Calculated properties

Within r²SCAN0, defect chalcopyrite HgGa2Se4 in I-4 is found to have a unit cell volume (Z = 2) of 361.5 Å³. the lutetium bismuth oxide LuBiO4 in C2/c was studied in HSE06 hybrid DFT, where its conventional cell volume equals 304.9 Å³ and its number of atoms in the cell equals 24. Within r2SCAN meta-GGA, the titanium indium carbide Ti2InC in P6_3/mmc is found to have a unit cell volume (Z = 2) of 120.1 Å³. scrutinyite-type SnO2 was studied in r2SCAN meta-GGA, where its cell volume V (Z = 4) equals 143.1 Å³ and its volume per atom equals 11.92 Å³. AcHI in R-3m was studied in r²SCAN+rVV10, where its unit cell volume (hexagonal axes, Z = 6) equals 538.9 Å³ and its volume per atom equals 29.94 Å³. the indium plutonium oxide InPuO4 in Cmmm was studied in r2SCAN meta-GGA, where its volume of the unit cell equals 164.2 Å³ and its number of atoms in the cell equals 12. B2 CuPd in Pm-3m was studied in DFT (PBEsol), where its unit cell volume equals 26.01 Å³, its number of formula units Z equals 1 and its volume per atom equals 13.01 Å³. Cs2TeS in Pnma was studied in r²SCAN+rVV10, where its cell volume (16 atoms) equals 643.7 Å³.